Q: What does DFT (r2SCAN) give for hexagonal titanium cobalt germanide (Ti2Co3Ge) [P63/mmc, hexagonal]?
A: The average QTAIM atomic volume of Ti is 10.1 Å3, the average QTAIM atomic volume of Co is 13.4 Å3 and the average QTAIM atomic volume of Ge is 14.8 Å3.

Task: estimate the r²SCAN+rVV10 result for C10H8Br2CdN2 [Pban].
Answer: average QTAIM atomic volume of N 14.0 Å3, average QTAIM atomic volume of H 6.2 Å3, average QTAIM atomic volume of Cd 16.0 Å3, average QTAIM atomic volume of C 11.1 Å3 and average QTAIM atomic volume of Br 36.7 Å3